First-principles data

monoclinic Tl2Cd3F8 in C2/m, No. 12 was studied in r²SCAN shifted to the HSE06 gap, where its long-wavelength limit of the optical refractive index n_∞ equals 1.65, its ε_∞ equals 2.71, its n at 589 nm equals 1.68, its double refraction at long wavelengths equals 0.006, its Δn at 589 nm equals 0.007 and its Abbe number equals 30.
Within r²SCAN+rVV10, monoclinic dicesium uranyl tetrabromide (Cs2UO2Br4) in P2_1/c, No. 14 is found to have an RMS atomic displacement (O, a axis, 298 K) of 0.168 Å, an rms vibrational amplitude of O in the b direction at 298 K of 0.189 Å, an rms displacement of O along c at 298 K of 0.174 Å, an RMS atomic displacement (Br, a axis, 298 K) of 0.195 Å, an rms vibrational amplitude of Br in the b direction at 298 K of 0.182 Å and an rms displacement of Br along c at 298 K of 0.185 Å.
Within DFT (r2SCAN), Mg2RhB6 in Pbam is found to have an electric field gradient V_zz at Rh of 3.54 ×10²¹ V/m² and an asymmetry parameter of the electric field gradient at Rh of 0.63.
Within DFT-LDA, trigonal AlSnTe3 in P-31m, No. 162 (ε_biax = +1% in the (0001) plane) is found to have a lowest zone-centre optic mode frequency (negative when imaginary) of 31.06 cm-1.
Within r²SCAN+U, trigonal ordered Mg0.5Hg0.5NiO2 in P-3m1, No. 164 is found to have a D_calc of 7.73 g/cm3 and an energy relative to the most stable decomposition products of 31 meV per atom.
tetragonal ZrMo3 in P4/mmm, No. 123 was studied in DFT (r2SCAN), where its optical absorption per unit volume of a small spherical particle in water between 400 and 700 nm equals 11 μm²/μm³ and its optical absorption per unit volume of a small spherical particle in water between 700 and 1350 nm equals 3.8 μm²/μm³.
orthorhombic SrMg4Ag in Pmma, No. 51 was studied in DFT (r2SCAN), where its Sr 4d contribution to N(E_F) in states per eV per Sr atom equals 0.95 and its Ag 4d contribution to N(E_F) in states per eV per Ag atom equals 0.022.
rhombohedral TlCeTe2 in R-3m, No. 166 was studied in r²SCAN+rVV10 shifted to the HSE06 gap, where its ordinary refractive index at 589 nm equals 3.33 and its n (E ∥ c, λ = 589 nm) equals 3.28.
cubic HfZrRhIr in F-43m, No. 216 was studied in DFT (r2SCAN), where its E_form equals -0.90 eV atom⁻¹.
rhombohedral Sc8AsP3Se4 in R-3m, No. 166 was studied in PET-OMAD-S (machine-learned potential), where its E_form equals -1.70 eV atom⁻¹.
Within r²SCAN+rVV10, monoclinic Cs2Rb3InBr6 in C2/m, No. 12 is found to have a m_e* along b of 0.42 m0, an electron effective mass along [001] of 0.76 m0 and a m_e* (⊥ bc) of 6.0 m0.
Within hybrid DFT (HSE06), KTiSnCl6 in C2/c is found to have a maximum absolute local magnetic moment on Ti (atomic-sphere integration) of 0.83 Bohr magnetons.